Calculations on Ni3CuAl2 (space group P4/mmm) with PBEsol+DMFT yield an electronic heat capacity coefficient γ of 8.118 mJ/(mol K²).
With PBEsol+DMFT, we obtain for Pd2Fe7 (space group P-31m) (on the lattice of Co2Fe7) an electronic heat capacity coefficient γ of 62.118 mJ/(mol K²).
With PBEsol+DMFT, we obtain for 2H-VTe2 (space group P63/mmc) an electronic heat capacity coefficient γ of 21.213 mJ/(mol K²).
Calculations on V3CrAl5 (space group Imm2) with PBEsol+DMFT yield an electronic heat capacity coefficient γ of 32.841 mJ/(mol K²).
Calculations on Hf2Ir2CoNiAl2 (space group P-4m2) (uniaxial strain ∥ [100]: +2%, transverse dimensions constant) with PBEsol+DMFT yield an electronic heat capacity coefficient γ of 23.840 mJ/(mol K²).
With PBEsol+DMFT, we obtain for V2InN (space group P63/mmc) (on the lattice of Ti2InN) an electronic heat capacity coefficient γ of 12.640 mJ/(mol K²).
Calculations on MoV2N (space group P4/nmm) with PBEsol+DMFT yield an electronic heat capacity coefficient γ of 7.620 mJ/(mol K²).
Calculations on Ti6C3S2 (space group C2/m) (biaxially strained by -1% in the (100) plane) with PBEsol+DMFT yield an electronic heat capacity coefficient γ of 12.44 mJ/(mol K²).
Calculations on TiTaCSe2 (space group P3m1) with PBEsol+DMFT yield an electronic heat capacity coefficient γ of 4.520 mJ/(mol K²).
With PBEsol+DMFT, we obtain for A15 V3Ga (space group Pm-3n) (biaxially strained by +3% in the (001) plane) an electronic heat capacity coefficient γ of 19.764 mJ/(mol K²). In the lab, unstrained V3Ga (A15, Pm-3n) shows a Sommerfeld coefficient of 96 mJ/(mol K²).
With PBEsol+DMFT, we obtain for RuAl5 (space group P4/mmm) an electronic heat capacity coefficient γ of 4.206 mJ/(mol K²).
With PBEsol+DMFT, we obtain for MgTaRu2 (space group Fm-3m) an electronic heat capacity coefficient γ of 6.740 mJ/(mol K²).
Calculations on Mn7Co (space group R-3m) with PBEsol+DMFT yield an electronic heat capacity coefficient γ of 148.64 mJ/(mol K²).
Calculations on Ni3Ir4 (space group I4/mmm) with PBEsol+DMFT yield an electronic heat capacity coefficient γ of 26.782 mJ/(mol K²).
Calculations on BaLaRuO4 (space group I4mm) with PBEsol+DMFT yield an electronic heat capacity coefficient γ of 27.321 mJ/(mol K²).
With PBEsol+DMFT, we obtain for Fe3PbSn2 (space group P6/mmm) (remark: not the ground state) an electronic heat capacity coefficient γ of 225.78 mJ/(mol K²).
With PBEsol+DMFT, we obtain for D022 NbPd3 (biaxially strained by -3% in the (110) plane) an electronic heat capacity coefficient γ of 5.100 mJ/(mol K²).
With PBEsol+DMFT, we obtain for Co2Pt3 (space group R-3m) (with the lattice vectors of Ir2Pt3) an electronic heat capacity coefficient γ of 122.20 mJ/(mol K²).
With PBEsol+DMFT, we obtain for V4ZnC2As (space group P-6m2) (-0.75% strain applied along the [11-20] axis) an electronic heat capacity coefficient γ of 11.408 mJ/(mol K²).
With PBEsol+DMFT, we obtain for cubic Laves phase ZrCo2 an electronic heat capacity coefficient γ of 13.239 mJ/(mol K²).
Calculations on HfV2Ga4 (space group I4/mmm) with PBEsol+DMFT yield an electronic heat capacity coefficient γ of 6.615 mJ/(mol K²).
With PBEsol+DMFT, we obtain for Pd2CuIn (space group P4/mmm) an electronic heat capacity coefficient γ of 2.064 mJ/(mol K²).
With PBEsol+DMFT, we obtain for CV2 (space group P-3m1) an electronic heat capacity coefficient γ of 3.129 mJ/(mol K²). As measured, VC0.5 (alloy, orthorhombic, Pbcn) has a Sommerfeld coefficient of 2.27 mJ/(mol K²).
With PBEsol+DMFT, we obtain for NiIr2Se4 (space group C2/m) (-2.4% uniaxial strain along [001], other dimensions held) an electronic heat capacity coefficient γ of 16.009 mJ/(mol K²).